DFT results

| compound | symmetry | case | functional | remark | result |
|---|---|---|---|---|---|
| Cs2ZnRu(CN)6 | Fm-3m | - | DFT-r2SCAN | - | band center of the strongest IR absorption 2134 cm-1; highest infrared intensity among the vibrational modes 4381 km/mol; infrared intensity sum 5739 km/mol; highest polar LO phonon frequency 2154 cm-1 |
| Cs2VF6 | Immm | - | r²SCAN+U | - | total magnetic moment per atom 0.11 μ_B/atom |
| In$_{4}$MgCaS$_{8}$ | R3m, rhombohedral | - | HSE06+SOC | - | undoped Seebeck coefficient α at 900 K (scattering rate ∝ DOS) -792 μV K⁻¹ |
| PbCO$_{2}$Cl | C2/m, monoclinic | ε$_{biax}$ = +2% in the (010) plane | DFT-PBEsol | without LO-TO splitting | maximum zone-center phonon frequency (no LO-TO splitting) 1627 cm-1 |